First-principles data

When Si on Al's site next to a vacancy of Al in α-Al2O3 in R-3c is calculated with HSE06 hybrid DFT (remark: Si_Al–v_Al(-4) may not be converged; Si_Al–v_Al can rearrange into a lower defect; shallow levels aren't counted), the minimum stable defect charge q is -4 e.
We ran HSE06 hybrid DFT on the $\mathrm{Ca_{Ga}}$-$\mathrm{Zn_{Ga}}$ complex in gallium(III) nitride (remark: shallow levels aren't counted) and found that its minimum stable defect charge q is -2 e.
When the $\mathrm{Al_{Ga}}$-$\mathrm{V_{In}}$ complex in IGZO in P2/m (an ordered alloy) is calculated with HSE06 hybrid DFT (remark: Al_Ga–v_In can rearrange into a lower defect; shallow levels aren't counted), the minimum stable defect charge q is -3 e.
We ran HSE06 hybrid DFT on $\mathrm{Si_{Y}}$ in C-type yttria (remark: some electrons of Si_Y(-2) may be the host's own; shallow levels aren't counted) and found that its minimum stable defect charge q is -2 e.